When Li₂CdSnTe₄ (space group I4̄) is calculated with SOGGA11, the volume of the conventional unit cell (Z = 2) is 545.6 Å³ and the volume per atom is 34.10 Å³. When Sn₄TeSe₃ (space group Pm) is calculated with HSE06+D3, the volume of the conventional unit cell is 212.5 Å³ and the number of formula units Z is 1. We ran r2SCAN+rVV10 on Na₃ScGe₂Se₆ (space group P3̄1c) and found that its volume of the conventional unit cell is 593.5 Å³ and its number of formula units Z is 2. When NaAu₂P₃ (space group C2/c) is calculated with r2SCAN+rVV10, the volume of the conventional unit cell (Z = 4) is 465.8 Å³. We ran r2SCAN on Zn2LaBiO6 (space group R-3) and found that its volume of the conventional unit cell (hexagonal axes) is 429.0 Å³ and its number of formula units Z is 3. We ran r2SCAN on MgPt₂In (space group I4/mmm) and found that its volume of the conventional unit cell is 131.9 Å³ and its number of formula units Z is 2. When Al₃InGe₄O₁₄ (space group R3̄m) is calculated with HSE06, the volume of the conventional unit cell (hexagonal axes, 66 atoms) is 625.8 Å³. We ran PBEsol on rutile tellurium(IV) oxide and found that its volume of the conventional unit cell (6 atoms) is 86.32 Å³ and its volume per atom is 14.39 Å³. When Al₆B (space group R3̄) is calculated with r2SCAN, the volume of the conventional unit cell (hexagonal axes) is 617.4 Å³ and the number of atoms in the cell is 42. We ran r2SCAN+rVV10 on Hf₂Cr₃Mn (space group R3̄m) and found that its volume of the conventional unit cell (hexagonal axes) is 257.0 Å³ and its number of formula units Z is 3. When CsSnBrI2 perovskite (space group P4/mmm) is calculated with PET-MAD-S 1.6 (machine-learned potential), the volume of the conventional unit cell is 225.5 Å³, the number of formula units Z is 1 and the volume per atom is 45.11 Å³. When B6As (space group R-3m) is calculated with r2SCAN, the volume of the conventional unit cell (hexagonal axes, 42 atoms) is 387.9 Å³ and the volume per atom is 9.237 Å³.